Co₃Se₄ [Cmmm, no. 65] | r²SCAN | site magnetic moment (max.): 2.18 μ_B | μ0M: 0.00 T | spin polarization ratio at the Fermi energy (absolute value): 0.00 % | magnetic energy difference ΔE = E_other − EFM (lowest-energy other order): -39 meV per magnetic atom
NpP₂BrO₈ [P1̄, no. 2] | r²SCAN | Np 6d orbital occupancy per atom: 1.5 | centre of gravity of the occupied Np 6d states with respect to the top of the valence band: -5.17 eV | Np 5f orbital occupancy per atom: 3.5 | centre of gravity of the occupied Np 5f states with respect to the top of the valence band: -1.96 eV | P 3p orbital occupancy per atom: 1.0 | centre of gravity of the occupied P 3p states with respect to the top of the valence band: -5.96 eV
K₄CuPu₃O₁₂ [Im3̄m, no. 229] | HSE | calculated Eg: 0.9 eV
YSc2Rh9 [R-3m] | r²SCAN | Vzz(Y): 7.43 ×10²¹ V/m² | asymmetry parameter of the electric field gradient at Y: 0.00 | Vzz(Sc): 1.12 ×10²¹ V/m² | asymmetry parameter of the electric field gradient at Sc: 0.00 | Sc NQCC (absolute value): 5.98 MHz | max. NQR freq. (Sc): 1.28 MHz
CuZn₂AlTe₄ [I4̄2m, no. 121], electron transport | r²SCAN with spin–orbit coupling | thermopower at 300 K for a doping level of 1e+18 cm⁻³: -272 uV/K | thermopower at 300 K for a doping level of 1e+19 cm⁻³: -146 uV/K | thermopower at 300 K for a doping level of 1e+20 cm⁻³: -73 uV/K | thermopower at 300 K for a doping level of 1e+21 cm⁻³: -49 uV/K
ScNi₃Ga₂ [P6₃/mmc, no. 194], (101̄0) facet, 3.5 Å film | r²SCAN | WF: 4.4 eV
SrTaVO6 [P21/c] | r²SCAN | E_f: -3.1 eV atom⁻¹
InGaP₂ channel with an a-Ge₀.₆Si₀.₄O₂ dielectric | dielectric-dependent PBE0 (remark: a learned potential made the glass; this method failed its lab check) | calculated Eg,ins: 7.802 eV
Eu₄AmO(BO₃)₃ [Cm, no. 8] | r²SCAN | net magnetic moment μ: 1.9 μB per atom
K₂MgZr₂Se₆ [C2/m, no. 12], at 300 K | r²SCAN+rVV10 | frequency ω at which the normalized cumulative κL of 100 nm grains reaches 50%: 50 cm-1 | frequency ω at which the normalized cumulative κL of 100 nm grains reaches 90%: 138 cm-1
LaIr₂As₂ [P4/nmm, no. 129] | r²SCAN | D(EF): 0.46 per eV per atom
rock-salt ErAs (100)/defect chalcopyrite ZnIn₂Te₄ (100) interface | r²SCAN+rVV10 | minimum interfacial distance: 2.65 Å | interfacial dipole: -0.86 eV